Simulation summary

- C7H8AgN3O4 (space group P-1): r2SCAN + SOC valence-band spin-splitting energy 0.00 meV, valence-band spin-splitting strength αv 0.00 eV Å, spin splitting ΔCB 0.00 meV, spin-splitting parameter α of the conduction band 0.00 eV Å